DFT results

PET-OMAD-S (machine-learned potential) predicts that orthorhombic CaSnPbTe3 (Imm2, #44) has a lowest q = 0 optical phonon frequency ν_opt (minus sign if imaginary) of 31.85 cm^-1.
r²SCAN + spin-orbit coupling predicts that n-type conduction in α-AlH3 has a Seebeck coefficient at room temperature and a carrier concentration of 1e+18 cm⁻³ of -358 uV/K, a Seebeck coefficient at room temperature and a carrier concentration of 1e+19 cm⁻³ of -173 uV/K and a Seebeck coefficient at room temperature and a carrier concentration of 1e+20 cm⁻³ of -50 uV/K.
DFT-HSE06 gives monoclinic SrZnTeO5 (C2/c, #15) (remark: without LO-TO splitting) a highest phonon wavenumber at q = 0 (without LO–TO splitting) of 816 cm^-1.
DFT-r2SCAN predicts that tetragonal Ag3PS4 (I-42m, #121) (-1% biaxial strain in the (001) plane) has an energy relative to the unstrained structure of 0.707 meV per atom and an avg. in-plane stress (+ = tension) of -0.498 GPa.
r²SCAN with HSE06 band edges gives Mg on Hf's site in monoclinic HfO2 (P21/c) (remark: further charges may be stable) an emission FWHM at room temperature for electron capture in charge state -1 of 0.69 eV.
r²SCAN + spin-orbit coupling predicts that electrons in hexagonal InGaO3 (P63/mmc) has a Seebeck coefficient at room temperature and a carrier concentration of 1e+18 cm⁻³ of -304 uV/K, a Seebeck coefficient at room temperature and a carrier concentration of 1e+19 cm⁻³ of -128 uV/K and a Seebeck coefficient at room temperature and a carrier concentration of 1e+20 cm⁻³ of -34 uV/K.
DFT-r2SCAN gives tetragonal LaPd6Au (P4/mmm, #123) a plasma frequency of 4.20 eV, a square root of the mean-square Fermi velocity of 4.33 ×10⁵ m/s, a product of resistivity and mean free path of 14.7 ×10⁻¹⁶ Ω m², a lowest plasma frequency ωp of 3.01 eV, a maximum plasma frequency of 4.68 eV and a ρλ product along the best axis of 12.1 ×10⁻¹⁶ Ω m².
PET-OMAD-S (machine-learned potential) gives trigonal ordered In0.5Ga0.5Sb (P3m1, #156) a ΔHf of -0.08 eV/atom.